| Compound | Space group | System | Method | Remark | Result |
|---|---|---|---|---|---|
| Ti3TaS6 | R-3 | - | r2SCAN meta-GGA | - | formation energy -1.50 eV/atom |
| ordered Hf0.5Ti0.5O2 | #2 | Nb-for-Hf substitution | r2SCAN with HSE06 band edges | - | emission width at 300 K (hole capture at charge 0) 0.55 eV |
| C14H13N2O6V | #2 | - | r2SCAN+rVV10 shifted to the HSE06 gap | - | calculated onset above band gap 0.03 eV; onset of direct absorption at 10 per μm 2.89 eV; direct absorption at 589 nm 0.00 per μm; efficiency of an ideal solar cell 0.5 μm thick by direct absorption 18.4 % |
| Sb3Y2Zr(110) surface | #139 | 12.0 Å film | r2SCAN+SOC | - | density of states within about 0.2 eV of the Fermi level 0.331 states/eV per atom |
| HfNbZn | #38 | - | r2SCAN meta-GGA | metallic, and in good metals electrons carry most of the heat | bulk over shear modulus 4.75; longitudinal sound speed 4.00 km/s; transverse sound speed 1.62 km/s; mean sound speed 1.84 km/s; Debye temperature 209 K; minimum lattice thermal conductivity 0.59 W/(m K) |
| P63/m Nb3Se4(10-10) on P41212 SiO2(100) | - | - | r2SCAN+rVV10 | - | shortest distance across 1.95 Å |
| Pb5Tl7 | #25 | - | r2SCAN meta-GGA | - | calculated band gap 0.00 eV |
| Ca2GaBi2 | Cmc21 | - | HSE06 hybrid DFT | - | calculated band gap 0.00 eV |
| In2TeO6 (indium tellurate) | #58 | - | r2SCAN meta-GGA | - | electrons per atom (filled shells, Te 5p) 1.2; band centre from the valence band top (filled shells, Te 5p) -4.88 eV; electrons per atom (filled shells, O 2p) 4.9; band centre from the valence band top (filled shells, O 2p) -2.09 eV |
| AgBaCoP | #129 | - | r2SCAN meta-GGA | - | mean Bader basin volume (Ba) 27.5 Å³; mean Bader basin volume (Co) 11.9 Å³; mean Bader basin volume (Ag) 26.5 Å³; mean Bader basin volume (P) 21.4 Å³ |
| 3C-Ag(100)/rhombohedral NaInSe2(10-14) | - | - | r2SCAN+rVV10 | - | shortest distance across 2.82 Å; interface dipole 0.344 eV |
| Ag4AlIn2Sr | #166 | - | r2SCAN meta-GGA | - | interband ε2 (0.5 eV) 46; interband ε2 (0.75 eV) 35; interband ε2 (1 eV) 33; interband ε2 (1.25 eV) 32; interband ε2 (1.5 eV) 27; interband ε2 (2 eV) 20 |
| Co2Ir5Ru2 | #2 | 193Ir nuclear gamma resonance (NGR) spectrum | r2SCAN meta-GGA | - | mean isomer shift against Ir metal 0.64 mm/s |
| MgGeN2 | Cm | interstitial H | HSE06 hybrid DFT | - | transition level above valence band (+1/-1) 2.48 eV; transition level below conduction band (+1/-1) 0.28 eV |
| sidorenkite (sodium manganese carbonophosphate) | - | - | HSE06 hybrid DFT | - | sizes of the largest moments within atomic spheres (Mn) 4.21 μB |
| IrSe2 | C2/m | - | r2SCAN meta-GGA | - | permittivity at 633 nm (ε1) 15; permittivity at 633 nm (ε2) 12 |
| AlMn2Zn6 | #69 | - | r2SCAN meta-GGA | - | resistivity times mean free path along worst axis 14.9 ×10⁻¹⁶ Ω m² |
| Ti4CBi2N | P-3m1 | - | r2SCAN meta-GGA | - | width of hyperbolic range 0.00 eV; mean interband ε2 from 800 to 2500 nm 35 |
| O5SeTa | #1 | - | HSE06 hybrid DFT | - | calculated band gap 4.75 eV |
| TiTe2/WSSe monolayer (S side down) contact | - | - | r2SCAN+rVV10 | - | unrelaxed work of separation 0.273 J/m²; spacing 3.539 Å; work function of the contact 5.027 eV; change of vacuum level on adding the sheet -0.739 eV |
| CsNbO3 (cesium metaniobate) | #14 | at 300 K | r2SCAN meta-GGA | - | cubic forces at classical thermal displacements percent of harmonic 15; four phonon percent of heat carrying phonons scattering 9; tunnelling percent of conductivity 29 |
| CeNaS2 | #166 | - | r2SCAN meta-GGA | - | bulk over shear modulus 1.59; longitudinal sound speed 4.52 km/s; transverse sound speed 2.64 km/s; mean sound speed 2.93 km/s; Debye temperature 298 K; minimum lattice thermal conductivity 0.64 W/(m K) |
| Al2O11Te4 | #14 | - | HSE06 hybrid DFT | - | magnetic moment 0.00 μB/atom |
| cubic pyrochlore Cd2O7Re2 | - | - | HSE06+D3 | - | formation energy -1.32 eV/atom |
| Br2Cs2I4Pu | #12 | - | r2SCAN+rVV10 | - | energy above hull 6 meV/atom; cohesive energy 3.17 eV/atom; density 5.14 g/cm³; formation energy with spin-orbit coupling -1.618 eV/atom |
| AgBa2NNi | #123 | - | HSE06 hybrid DFT | - | elastic constant C33 162.2 GPa; elastic constant C44 19.98 GPa; Poisson's ratio (Hill average) 0.287; longitudinal speed of sound in a polycrystal 3.787 km/s; transverse speed of sound in a polycrystal 2.071 km/s; elastic Debye temperature 238.2 K |
| Hg6S4SeTe | Cm | - | r2SCAN meta-GGA | - | volume 28.1 Å³/atom |
| AuInTi2 | #123 | - | r2SCAN meta-GGA | - | site moments (Ti) 0.90 μB; site moments (Au) 0.04 μB |
| Al4As3N | #5 | neutral As vacancy (site 1 of 2), 48-atom cell, from the pure elements | BEEF-vdW | doubtful: it includes the strain energy of another functional's geometry | formation energy 1.10 eV |
| AuCuSe5Ta2 | #11 | - | r2SCAN+rVV10 | - | density 8.86 g/cm³; energy above competing phases 107 meV/atom; cohesive energy 4.84 eV/atom; states at Fermi level 0.28 per eV per atom |
| alpha-strontium carbodiimide | - | Na-for-Sr substitution, in the growth that favours it most | r2SCAN with HSE06 band edges | further charges may be stable | formation energy with Fermi level in mid gap 1.19 eV |
| CuSbBO5 | C2/c | - | r2SCAN meta-GGA | - | energy above hull 92 meV/atom; cohesive energy 4.94 eV/atom; density 5.50 g/cm³; formation energy with spin-orbit coupling -1.581 eV/atom |